{"formula": "Ba3Sr3Au4", "sg": "Amm2", "xc": "r²SCAN", "energy above hull [meV/atom]": 21, "cohesive energy [eV/atom]": 3.18, "states at Fermi level [per eV per atom]": 0.70, "unenhanced Sommerfeld coefficient [mJ/(mol K²)]": 16.6, "density [g/cm³]": 6.94, "formation energy with spin-orbit coupling [eV/atom]": -0.656}
{"formula": "V6W5Mn", "sg": "No. 71", "xc": "r²SCAN", "energy above hull [meV/atom]": 37, "cohesive energy [eV/atom]": 5.99, "states at Fermi level [per eV per atom]": 0.60, "unenhanced Sommerfeld coefficient [mJ/(mol K²)]": 16.9, "density [g/cm³]": 12.48, "formation energy with spin-orbit coupling [eV/atom]": -0.060}
{"formula": "ZrPdIn", "sg": "P63/mmc", "xc": "r²SCAN", "energy above hull [meV/atom]": 34, "cohesive energy [eV/atom]": 4.71, "states at Fermi level [per eV per atom]": 0.50, "unenhanced Sommerfeld coefficient [mJ/(mol K²)]": 3.54, "density [g/cm³]": 9.12}
{"formula": "HfFeP", "sg": "P-62m", "xc": "r²SCAN", "energy above hull [meV/atom]": 0.0, "cohesive energy [eV/atom]": 5.78, "states at Fermi level [per eV per atom]": 0.28, "unenhanced Sommerfeld coefficient [mJ/(mol K²)]": 1.98, "density [g/cm³]": 10.49, "formation energy with spin-orbit coupling [eV/atom]": -0.976}